| formula | method | remark | result |
|---|---|---|---|
| germanium–In0.3125Ga0.6875As0.3125P0.6875 heterointerface, pseudomorphic on AlAs0.9375P0.0625(110) | HSE06+SOC | - | VBO (Ge relative to In0.3125Ga0.6875As0.3125P0.6875) 0.837 eV; calculated Eg(Ge) 0.708 eV; calculated Eg(In0.3125Ga0.6875As0.3125P0.6875) 1.673 eV |
| Ga0.0625Al0.9375N–In0.1875Al0.625Ga0.1875N heterointerface, pseudomorphic on GaN(0001) | HSE06+SOC | this method failed a lab check: barrier for holes | VBO (Ga0.0625Al0.9375N relative to In0.1875Al0.625Ga0.1875N) -0.187 eV |
| Al0.9375In0.0625Sb–In0.0625Al0.1875Ga0.75As0.25Sb0.75 heterointerface, pseudomorphic on GaSb(001) | HSE06+SOC | - | VBO (Al0.9375In0.0625Sb relative to In0.0625Al0.1875Ga0.75As0.25Sb0.75) -0.231 eV; calculated Eg(In0.0625Al0.9375Sb) 1.402 eV |
| SrTi0.5Sn0.5O3–KNb0.25Ta0.75O3 heterointerface, pseudomorphic on SrTi0.5Sn0.5O3(001) | a dielectric-dependent hybrid+SOC | - | VBO (SrTi0.5Sn0.5O3 relative to KNb0.25Ta0.75O3) -0.270 eV; calculated Eg(SrSn0.5Ti0.5O3) 5.251 eV; calculated Eg(KTa0.75Nb0.25O3) 3.466 eV |